Calculated properties

optB88-vdW gives HfTaB2 (No. 38) a volume of the unit cell of 97.01 Å³ and a number of formula units Z of 2. r²SCAN+D3(BJ)-ATM predicts that KRb3F8 (Immm) has a conventional cell volume (24 atoms) of 429.2 Å³. r²SCAN gives Cs2LiBiO4 (No. 36) a volume of the unit cell of 682.2 Å³, a number of formula units Z of 4 and a volume per atom of 21.32 Å³. GGA-PBEsol gives PbHgSe2 (No. 115) a volume of the conventional unit cell of 134.6 Å³ and a number of formula units Z of 1. GGA-PBEsol gives Ca2PN3 (No. 36) a unit cell volume (Z = 4) of 327.4 Å³. MACE-MPA-0+D3(BJ) (machine-learned potential) predicts that cubic spinel CdIn2O4 has a conventional cell volume (56 atoms) of 794.0 Å³. r²SCAN gives LiPbBO3 (No. 143) a unit cell volume (6 atoms) of 88.50 Å³. GGA-PBEsol gives Zn2P2S6 (No. 12) a cell volume V (Z = 2) of 401.0 Å³ and a volume per atom of 20.05 Å³. PET-OMat-S (machine-learned potential) gives LiSbSe2 (No. 70) a volume of the unit cell (32 atoms) of 747.0 Å³. PBEsol+SOC gives 2H-AgAlO2 a conventional cell volume (8 atoms) of 87.60 Å³. r²SCAN gives Sr2Mn2CuSb4 (No. 99) a unit cell volume (Z = 1) of 233.5 Å³. r²SCAN gives double perovskite Ba2YMoO6 a unit cell volume of 592.4 Å³ and a number of formula units Z of 4. r²SCAN predicts that Ti2TlCBi2 (No. 194) has a unit cell volume of 260.2 Å³ and a number of formula units Z of 2. r²SCAN gives InBi2S4 (No. 55) a unit cell volume (Z = 2) of 346.9 Å³ and a volume per atom of 24.78 Å³. r²SCAN+rVV10 predicts that NiRhIn2 (P4/mmm) has a cell volume V (4 atoms) of 62.48 Å³. vdW-DF3-opt1 predicts that CdHg3Se2STe (Cm) has a volume of the conventional unit cell of 475.0 Å³, a number of atoms in the cell of 16 and a volume per atom of 29.69 Å³.